Computed values

monoclinic Bi2Ra6O11 (space group C2/c, monoclinic) | r2SCAN meta-GGA | energy to give off O2: 3.53 eV per molecule | mass that the first step gives off as O2: 1.6 %
K3GeSe3 (space group C2/m), -2.4% biaxial strain in the (010) plane | evGW@r2SCAN | calculated band gap: 4.17 eV
hexagonal In4Co2Sc3 (space group P-6, hexagonal) | r2SCAN meta-GGA | volume: 19.1 Å³ per atom
orthorhombic NpAc2BaN5 (space group Immm, orthorhombic) | r2SCAN meta-GGA | energy above hull: 69 meV/atom | cohesive energy: 5.39 eV/atom | density: 8.94 g/cm³ | formation energy with spin-orbit coupling: -1.278 eV/atom
tetragonal Ru2Nb2La (space group I4/mmm, tetragonal) | r2SCAN meta-GGA | electrons per atom (filled shells, La 5d): 2.1 | band centre from the Fermi level (filled shells, La 5d): -2.00 eV | electrons per atom (filled shells, La 4f): 0.2 | band centre from the Fermi level (filled shells, La 4f): -1.68 eV | electrons per atom (filled shells, Nb 4d): 4.1 | band centre from the Fermi level (filled shells, Nb 4d): -2.31 eV
MgPt2Ni (space group P4/mmm), spins ferromagnetic | HSE06 hybrid DFT (remark: doubtful: it includes the strain energy of another functional's geometry) | formation energy: -0.66 eV per atom
In0.67Sn0.18Zn0.09Al0.06O1.545 glass | r2SCAN+rVV10 (remark: a learned potential made the glass) | harmonic heat capacity (500 K): 0.440 J/(g K) | harmonic heat capacity (600 K): 0.453 J/(g K)
CdInSbTe (space group R3m), Sb vacancy | r2SCAN+rVV10 with HSE06 band edges (remark: further charges may be stable) | transition level above valence band (+1/-1): 0.34 eV | transition level below conduction band (+1/-1): 0.48 eV
cubic thorium(IV) phosphide (Th3P4) (space group I-43d, cubic), at 600 K | r2SCAN meta-GGA | frequency below which heat is carried (50%): 55 cm-1 | frequency below which heat is carried (90%): 113 cm-1
KAgSO4 (space group P63) | HSE06 hybrid DFT | calculated least direct gap: 4.91 eV | calculated band gap with spin-orbit coupling: 4.38 eV
rhombohedral MgPSe3(0001) with a cubic NbRh3(111) overlayer | r2SCAN+rVV10 | shortest distance across: 2.24 Å | interface dipole: -0.23 eV
tetragonal Ru2UGd (space group P4/mmm, tetragonal) | r2SCAN meta-GGA | states at Fermi level with spin-orbit coupling: 0.61 per eV per atom